According to G0W0 with the Bethe-Salpeter equation (from r²SCAN), α-MgSO4 (remark: estimated for the indirect exciton, with the direct one at 8.85 eV) has a theoretical optical gap by G0W0 and the Bethe-Salpeter equation of 8.75 eV.